Simulation summary

compound	space group	theory	calculated minimum vertical gap between the valence and conduction bands [eV]	calculated electronic band gap Eg with SOC included [eV]
NaRbGeO3	Pna2_1	DFT-HSE06	5.02	5.02